Computed values

Formula; Space group; Method; Remark; Result
fcc Ca; -; AM05; -; "volume of the unit cell 165.0 Å³; number of atoms in the cell 4"
IrCu2Al3; Fmm2; DFT (PBE); -; "volume of the unit cell (Z = 4) 344.3 Å³; volume per atom 14.35 Å³"
antiperovskite Cr3PtN; -; DFT (PBEsol); "not the ground state; doubtful"; volume of the unit cell (5 atoms) 54.35 Å³
GeO2; Pm; r2SCAN meta-GGA; -; "volume of the unit cell 278.6 Å³; number of formula units Z 9"
MgZrF6; R-3; PET-MAD-S 1.6 (machine-learned potential); -; "volume of the unit cell (hexagonal axes) 352.4 Å³; number of atoms in the cell 24"
GaIn4As5; Cm; DFT (PBEsol); -; "volume of the unit cell 540.2 Å³; number of formula units Z 2; volume per atom 27.01 Å³"
Ge2Bi2S5; P-3m1; rVV10; -; "volume of the unit cell 218.4 Å³; number of formula units Z 1"
Pr3Cu3Sb4; I-43d; r2SCAN meta-GGA; -; "volume of the unit cell 942.0 Å³; number of formula units Z 4; volume per atom 23.55 Å³"
VGa2; P6222; MACE-MPA-0 (machine-learned potential); -; volume of the unit cell (Z = 3) 135.4 Å³
Al4Pb; I4/m; r2SCAN meta-GGA; -; "volume of the unit cell 195.7 Å³; number of formula units Z 2; volume per atom 19.57 Å³"
rock-salt InN; -; DFT (PBE); -; "volume of the unit cell 105.8 Å³; number of atoms in the cell 8"
RhPtAl2; P4/mmm; rVV10; -; volume of the unit cell (4 atoms) 57.51 Å³
2H-ScCuO2; -; PET-MAD-S 1.6 (machine-learned potential); -; volume of the unit cell (Z = 2) 101.6 Å³
YAg4Zn2; I4/mmm; r2SCAN meta-GGA; -; "volume of the unit cell 253.0 Å³; number of atoms in the cell 14; volume per atom 18.07 Å³"
Co15Al4; P4/mmm; DFT (PBEsol); -; volume of the unit cell (Z = 1) 213.0 Å³
orthorhombic SrPbO3; Pnma; vdW-DF-cx; -; "volume of the unit cell 297.0 Å³; number of atoms in the cell 20"